According to r2SCAN, ScIn4 in I4/m (remark: elastically unstable) has a C16 of -3.2 GPa.

At the r2SCAN level, GdZnGe in P63/mmc shows a Gd 5d orbital occupancy per atom of 2.4, a Gd 5d-band center vs. E_F (occupied states) of -2.55 eV, a Gd 4f orbital occupancy per atom of 7.0, a Gd 4f-band center vs. E_F (occupied states) of -5.61 eV, a Zn 3d orbital occupancy per atom of 9.9 and a Zn 3d-band center vs. E_F (occupied states) of -7.78 eV.

At the r2SCAN level, Zn₅Cu₅Hf₂ in Pmmm, orthorhombic shows a perceptual lightness L* of 81, a CIE a* of 0.00, a CIE 1976 b* coordinate of 13 and a metric chroma C*_ab of 13.

At the r2SCAN level, Ca₃BCNBr₂ in Pnma, orthorhombic shows a b-axis hole effective mass of 1.3 m₀, a m*_h,∥c of 6.7 m₀ and an a-axis hole effective mass of 15 m₀.

At the r2SCAN level, Al₃Ti₂Hf₄C₃ in C2/c, monoclinic shows an atomic volume of 15.6 Å³/atom.

At the r2SCAN level, Ba2GdCu3O7 in Pmmm shows an average atomic basin volume of barium from Bader analysis of 21.8 Å3, an average atomic basin volume of gadolinium from Bader analysis of 13.6 Å3, an average atomic basin volume of copper from Bader analysis of 10.5 Å3 and an average atomic basin volume of oxygen from Bader analysis of 12.1 Å3.

At the r2SCAN level, HfCrSc₂S₆ in R3, rhombohedral shows a NN Cr–S separation of 2.50 Å, a NN Hf–S separation of 2.51 Å and a NN Sc–S separation of 2.55 Å.

At the r2SCAN level, Zn₂Au₄ScY in R3̄m, rhombohedral shows an Y 4d orbital occupancy per atom of 2.4, an Y 4d-band center vs. E_F (occupied states) of -2.77 eV, a Sc 3d orbital occupancy per atom of 2.0, a Sc 3d-band center vs. E_F (occupied states) of -2.75 eV, an Au 5d orbital occupancy per atom of 9.7 and an Au 5d-band center vs. E_F (occupied states) of -5.03 eV.

According to r²SCAN+U+rVV10, Sn₂MnCl₆ in P4₂/mnm, tetragonal has an electron effective mass m* of 1.20 m₀.

At the r2SCAN level, CuNi₆Nb in P6̄m2, hexagonal shows an ε_2^inter(0.5 eV) of 131, an ε_2^inter(0.75 eV) of 77, an ε_2^inter(1 eV) of 54, an ε_2^inter(1.25 eV) of 44, an ε_2^inter(1.5 eV) of 39 and an ε_2^inter(2 eV) of 31.

According to r²SCAN+rVV10, tetragonal Nb₅Se₄ (110) on tetragonal Li₂CN₂ (100) (remark: this method failed a lab check: work of separation) has a work of separation W_sep of 0.516 J m-2.

According to r²SCAN+U, TiSn₂V₃P₆O₂₄ in P1, triclinic has an effective electron mass at 12° to the a direction of 13 m₀, an electron effective mass at 4° from the normal to the ab plane of 24 m₀ and a conduction-band effective mass 18° off the ac-plane normal of 46 m₀.

According to r2SCAN, MgCaSrSi₂O₇ in P2₁, monoclinic has an rms displacement of Mg along the a axis at 298 K of 0.089 Å, a r.m.s. amplitude of vibration of magnesium parallel to the b axis at 298 K of 0.078 Å, a √⟨u_c²⟩ of Mg at 298 K of 0.078 Å, an rms displacement of Si along the a axis at 298 K of 0.072 Å, a r.m.s. amplitude of vibration of silicon parallel to the b axis at 298 K of 0.078 Å and a √⟨u_c²⟩ of Si at 298 K of 0.075 Å.

According to r²SCAN with HSE06 band edges, La-site Cr (CrLa) in A-lanthanum sesquioxide (at the allowed chemical potentials that minimize its formation energy) has a ΔE_f(q = +3) with the Fermi energy at the VBM of -3.58 eV, a ΔE_f(q = +2) with the Fermi energy at the VBM of -2.17 eV, a ΔE_f(q = 0) with the Fermi energy at the VBM of 2.62 eV, a ΔE_f(q = -2) with the Fermi energy at the VBM of 10.47 eV and a ΔE_f(q = -3) with the Fermi energy at the VBM of 15.23 eV.

According to WC, AgPt₆Zr in P4/mmm, tetragonal has a calculated bandgap energy of 0.00 eV.

According to r²SCAN+D4, Ge2SeS in Pmc21 has a formation energy of -0.25 eV atom⁻¹.